Computed values

CsHIF₇ (P-1) was studied in DFT-r2SCAN, where its shear modulus μ equals 5.6 GPa, its modulus of elasticity equals 14.8 GPa, its Poisson's ratio equals 0.32, its calculated density equals 3.94 g/cm³, its K equals 13.3 GPa and its universal anisotropy index A^U equals 1.4.
CaIrAl₂ intermetallic (Pnma) was studied in DFT-r2SCAN, where its shear modulus μ equals 49.3 GPa, its modulus of elasticity equals 128 GPa, its Poisson's ratio equals 0.30, its calculated density equals 6.26 g/cm³, its K equals 103 GPa and its universal anisotropy index A^U equals 0.70.